First-principles data

Formula & Symmetry & Case & Functional & Logarithmic mean energy of the phonons that couple [meV] & Product of λ and the phonons' mean square energy in r2SCAN, with any correction for spin-orbit coupling [meV²] \\
\hline
Rh2Zn3 & I4/mmm & spin-orbit: if heavy & r2SCAN & 13.0 & 62 \\